Simulation summary

## Sr2BiVO6 in Cmc21
r²SCAN+U, harmonic, at constant volume results
harmonic isochoric heat capacity at 298 K from r2SCAN with a Hubbard U correction: 199 J/(mol K)

## MgV2O6 in C2/c
r²SCAN+U, harmonic, at constant volume results
harmonic isochoric heat capacity at 298 K from r2SCAN with a Hubbard U correction: 160.2 J/(mol K)
experiment: MgV2O6 (C2/m): heat capacity = 156.35 J/(mol K) (298 K)

## O3-lithium chromite (LiCrO2)
harmonic phonons (r²SCAN+U, with PBEsol+U's Born charges) results
harmonic isochoric heat capacity at 298 K from r2SCAN with a Hubbard U correction: 72.8 J/(mol K)

## CuBe4O5 in P42/mmc, No. 131
harmonic phonons (r²SCAN+U, with PBEsol+U's Born charges) results
harmonic isochoric heat capacity at 298 K from r2SCAN with a Hubbard U correction: 140 J/(mol K)

## delafossite copper(I) gallium oxide (CuGaO2)
r²SCAN+U, harmonic, at constant volume results
harmonic isochoric heat capacity at 298 K from r2SCAN with a Hubbard U correction: 76.8 J/(mol K)

## BC9N2 in Cm, No. 8
r²SCAN+U+rVV10, harmonic, at constant volume results
harmonic isochoric heat capacity at 298 K from r2SCAN with a Hubbard U correction: 107 J/(mol K)

## K2Ti4O9 in C2/c
r²SCAN+U, harmonic, at constant volume results
harmonic isochoric heat capacity at 298 K from r2SCAN with a Hubbard U correction: 284 J/(mol K)

## LiCuO2 in I41/amd, No. 141
r²SCAN+U+rVV10, harmonic, at constant volume results
harmonic isochoric heat capacity at 298 K from r2SCAN with a Hubbard U correction: 76.0 J/(mol K)

## BaNiO2 in Cmcm
r²SCAN+U, harmonic, at constant volume results
harmonic isochoric heat capacity at 298 K from r2SCAN with a Hubbard U correction: 81.2 J/(mol K)